When SrNi3 (Pmmn) is calculated with DFT (r2SCAN), the cell volume (8 atoms) is 145.5 Å³ and the volume per atom is 18.19 Å³.
When alpha-PbF2 (Pnma) is calculated with PET-MAD-S 1.6 (machine-learned potential), the cell volume (Z = 4) is 193.0 Å³.